Sr2FeAuO6 (R-3); r2SCAN (remark: not the ground state); enthalpy of formation -1.77 eV atom⁻¹
InGa5BN7 (R3m); r2SCAN; lowest optical-branch frequency at the BZ center (negative for an imaginary mode) 27.47 cm-1
ScRh2Bi (Fm-3m); r2SCAN; shortest Rh–Bi bond length 2.83 Å; shortest Sc–Rh bond length 2.83 Å
K2Zr(BO3)2 (R-3m); r2SCAN (remark: without LO-TO splitting); highest optical phonon frequency at Γ 1217 cm-1
monolayer WSSe (Se side down)/HfN(100) interface; r2SCAN+rVV10; work of separation without relaxation 0.989 J/m^2; interlayer spacing at the contact 2.97 Å; WF of the contact 2.24 eV; sheet-induced vacuum level shift 2.14 eV
Fe2AlGa3 (C2); r2SCAN; enthalpy of formation 0.00 eV atom⁻¹
La2MgMnO6 (R-3); r2SCAN+U shifted to the HSE06 gap; index of refraction at 589 nm for light polarized perpendicular to the c-axis 2.27; c-axis refractive index at 589 nm 2.23
YMgPd4Ga2 (P4/mmm); r2SCAN; number of electrons in occupied 4d states per Y atom 2.0; E_F-referenced center of mass of the occupied Y 4d partial DOS -3.26 eV; number of electrons in occupied 4d states per Pd atom 9.4; E_F-referenced center of mass of the occupied Pd 4d partial DOS -3.41 eV; number of electrons in occupied 4s states per Ga atom 1.2; E_F-referenced center of mass of the occupied Ga 4s partial DOS -6.84 eV
Cu2S (P43212), Zn on Cu's site, in the growth that favours it most; r2SCAN with HSE06 band edges; formation energy for E_F in the middle of the band gap 1.20 eV
ordered Hf0.6Zr0.4S0.2Se1.8 (P3m1), neutral selenium-site vacancy (site 7 of 9), simulation box of 45 atoms; rVV10 (remark: doubtful); total magnetic moment per cell 0.142 Bohr magnetons; maximum atom-resolved spin moment 0.020 Bohr magnetons
In2Ti2O7 (C2/m), titanium-on-indium antisite defect; r2SCAN with HSE06 band edges (remark: further charges may be stable); ZPL for capture of a valence-band hole (initial charge state 0) 3.94 eV; E_rel (h⁺ capture at q = 0) 0.91 eV; average vibrational quantum for hole capture by a center of charge 0 83 meV; Huang–Rhys factor S (lower bound, hole capture, q = 0) 11.0; luminescence band maximum for radiative capture of a hole by the defect with charge 0 3.03 eV
half-Heusler GdPdBi; r2SCAN+rVV10; mean Bader basin volume V_Bader of Gd 18.7 Å3; mean Bader basin volume V_Bader of Pd 23.2 Å3; mean Bader basin volume V_Bader of Bi 33.1 Å3
V4CN (P2_1/c); r2SCAN; enthalpy of formation -0.84 eV atom⁻¹
Rb2KIrBr6 (Fm-3m); r2SCAN+rVV10; electron effective mass 0.72 m_e
film of orthorhombic YGe(010) on trigonal MgBr2(0001); r2SCAN+rVV10; shortest interatomic distance across the interface 3.27 Å; interfacial dipole 0.291 eV
Sr2Co(BO3)2 (C2/m), (11-2) surface, terminated by O over O and Sr, from the bulk band edges; r2SCAN+U; surface ionization potential (IP) 5.13 eV
TaS2Br2 (P-1); r2SCAN+rVV10 shifted to the HSE06 gap; refractive index n for 589 nm light polarised at 16° to the c axis 2.40; refractive index for 589 nm light polarised at an angle of 56° to the b-axis 2.57; principal refractive index at 589 nm (26° from a) 2.64
Tl3ScPa2Te6 (C2/m); r2SCAN+rVV10; local magnetic moment on Sc 0.26 Bohr magnetons; local magnetic moment on Pa 1.38 Bohr magnetons
Cu3AsSe4 (P-43m); r2SCAN; phonon energy at which the cumulative resistivity at 77 K reaches 50% of its total 9.0 meV
Mg2La/N-terminated diamond(110); r2SCAN with HSE06 band edges (remark: this method failed its lab check); electron barrier height 2.33 eV; hole barrier height 2.96 eV
MgAg8Au2 (C2/m); r2SCAN; DOS at the Fermi level (SOC included) 0.26 per eV per atom
Ca/SiGe(001); r2SCAN; interface energy -0.961 J/m^2
Sr2CuF8 (P-1); r2SCAN; shear modulus 13.4 GPa; modulus of elasticity 35.8 GPa; Poisson ratio 0.34; calculated density 4.32 g cm⁻³; bulk modulus 26.7 GPa; universal elastic anisotropy index 9.6
CaPaMo2O8 (I-4); HSE06; magnitude of the largest Mo magnetic moment within atomic spheres 1.00 Bohr magnetons; magnitude of the largest Pa magnetic moment within atomic spheres 0.11 Bohr magnetons